Computed values

| formula | space group | method | result |
|---|---|---|---|
| VCr3Al2 | P4mm | DFT-r2SCAN | imaginary part of the interband dielectric function at 3 eV 19; imaginary part of the interband dielectric function at 5 eV 9.3 |
| Ca₂NiCuP₂ | P6̄m2, hexagonal | DFT-r2SCAN | imaginary part of the interband dielectric function at 3 eV 7.7; imaginary part of the interband dielectric function at 5 eV 6.7 |
| Pd₅Au₆Zn | Cmmm, orthorhombic | DFT-r2SCAN | imaginary part of the interband dielectric function at 0.5 eV 63; imaginary part of the interband dielectric function at 0.75 eV 23; imaginary part of the interband dielectric function at 1 eV 23; imaginary part of the interband dielectric function at 1.25 eV 22; imaginary part of the interband dielectric function at 1.5 eV 20; imaginary part of the interband dielectric function at 2 eV 14 |
| La₃Ni₂Rh₆Pt | R3̄m, rhombohedral | DFT-r2SCAN | imaginary part of the interband dielectric function at 0.5 eV 79; imaginary part of the interband dielectric function at 0.75 eV 66; imaginary part of the interband dielectric function at 1 eV 52; imaginary part of the interband dielectric function at 1.25 eV 52; imaginary part of the interband dielectric function at 1.5 eV 44; imaginary part of the interband dielectric function at 2 eV 26 |
| LaCuGa₂Al₄ | P4/mmm, tetragonal | DFT-r2SCAN | imaginary part of the interband dielectric function at 0.5 eV 63; imaginary part of the interband dielectric function at 0.75 eV 53; imaginary part of the interband dielectric function at 1 eV 31; imaginary part of the interband dielectric function at 1.25 eV 34; imaginary part of the interband dielectric function at 1.5 eV 30; imaginary part of the interband dielectric function at 2 eV 22 |
| Hf3Zr3NiSn2 | P-62m | DFT-r2SCAN | imaginary part of the interband dielectric function at 0.5 eV 48; imaginary part of the interband dielectric function at 0.75 eV 25; imaginary part of the interband dielectric function at 1 eV 20; imaginary part of the interband dielectric function at 1.25 eV 22; imaginary part of the interband dielectric function at 1.5 eV 25; imaginary part of the interband dielectric function at 2 eV 17 |
| LaIrAsF | P4/nmm | DFT-r2SCAN | imaginary part of the interband dielectric function at 0.5 eV 19; imaginary part of the interband dielectric function at 0.75 eV 16; imaginary part of the interband dielectric function at 1 eV 14; imaginary part of the interband dielectric function at 1.25 eV 5.9; imaginary part of the interband dielectric function at 1.5 eV 5.0; imaginary part of the interband dielectric function at 2 eV 15 |
| LaMg₆Cu₆ | Immm, orthorhombic | DFT-r2SCAN | imaginary part of the interband dielectric function at 0.5 eV 177; imaginary part of the interband dielectric function at 0.75 eV 81; imaginary part of the interband dielectric function at 1 eV 45; imaginary part of the interband dielectric function at 1.25 eV 26; imaginary part of the interband dielectric function at 1.5 eV 16; imaginary part of the interband dielectric function at 2 eV 11 |